C15b HfNi5 was studied in r2SCAN, where its rms displacement along one axis at 0 K (Hf) equals 0.030 Å and its rms displacement along one axis at 0 K (Ni) equals 0.041 Å.
Within r2SCAN, MgTiIrGa [F-43m] is found to have a rms displacement along one axis at 0 K (Mg) of 0.052 Å, a rms displacement along one axis at 0 K (Ti) of 0.042 Å, a rms displacement along one axis at 0 K (Ir) of 0.033 Å and a rms displacement along one axis at 0 K (Ga) of 0.047 Å.